Simulation summary

When wurtzite magnesium selenide is calculated with r2SCAN meta-GGA, the mean atomic volume is 26.2 Å³/atom.